C<sub>13</sub>H<sub>14</sub>N<sub>3</sub>O<sub>4</sub>P in #5 by r2SCAN+rVV10 → occupation n_2p per O atom 5.0, centroid of the occupied O 2p PDOS (E<sub>VBM</sub> = 0) -4.19 eV, occupation n_2p per N atom 3.6, centroid of the occupied N 2p PDOS (E<sub>VBM</sub> = 0) -6.12 eV
HfRh<sub>5</sub>Al<sub>4</sub> in #123 by r²SCAN → occupation n_5d per Hf atom 2.9, E<sub>F</sub>-referenced center of mass of the occupied Hf 5d partial DOS -2.82 eV, occupation n_4d per Rh atom 8.4, E<sub>F</sub>-referenced center of mass of the occupied Rh 4d partial DOS -3.25 eV, occupation n_3p per Al atom 2.1, E<sub>F</sub>-referenced center of mass of the occupied Al 3p partial DOS -4.50 eV
C<sub>12</sub>H<sub>12</sub>N<sub>2</sub>O<sub>2</sub>S<sub>2</sub> in #14 by r2SCAN+rVV10 → occupation n_2p per N atom 2.4, centroid of the occupied N 2p PDOS (E<sub>VBM</sub> = 0) -6.84 eV, occupation n_3p per S atom 3.8, centroid of the occupied S 3p PDOS (E<sub>VBM</sub> = 0) -3.14 eV
C<sub>24</sub>H<sub>24</sub>N<sub>2</sub>O<sub>2</sub> in #2 by r2SCAN+rVV10 → occupation n_2p per N atom 3.5, centroid of the occupied N 2p PDOS (E<sub>VBM</sub> = 0) -3.57 eV
K2Mn3(HPO3)4 in R-3m by r2SCAN+U → occupation n_3p per P atom 1.5, centroid of the occupied P 3p PDOS (E<sub>VBM</sub> = 0) -6.21 eV, occupation n_2p per O atom 5.1, centroid of the occupied O 2p PDOS (E<sub>VBM</sub> = 0) -3.72 eV
Sc2Pd3Ag3 in P63/mmc by r²SCAN → occupation n_3d per Sc atom 1.7, E<sub>F</sub>-referenced center of mass of the occupied Sc 3d partial DOS -3.04 eV, occupation n_4d per Pd atom 9.4, E<sub>F</sub>-referenced center of mass of the occupied Pd 4d partial DOS -3.43 eV, occupation n_4d per Ag atom 9.8, E<sub>F</sub>-referenced center of mass of the occupied Ag 4d partial DOS -5.75 eV
LaNi<sub>6</sub>Ga<sub>6</sub> in #71 by r²SCAN → occupation n_5d per La atom 2.6, E<sub>F</sub>-referenced center of mass of the occupied La 5d partial DOS -3.19 eV, occupation n_4f per La atom 0.2, E<sub>F</sub>-referenced center of mass of the occupied La 4f partial DOS -2.03 eV, occupation n_3d per Ni atom 8.8, E<sub>F</sub>-referenced center of mass of the occupied Ni 3d partial DOS -2.02 eV
BaFeH<sub>2</sub>P<sub>3</sub>O<sub>11</sub> in #1 by r2SCAN+U → occupation n_5p per Ba atom 6.0, centroid of the occupied Ba 5p PDOS (E<sub>VBM</sub> = 0) -10.13 eV, occupation n_3d per Fe atom 5.6, centroid of the occupied Fe 3d PDOS (E<sub>VBM</sub> = 0) -5.75 eV, occupation n_1s per H atom 0.4, centroid of the occupied H 1s PDOS (E<sub>VBM</sub> = 0) -7.71 eV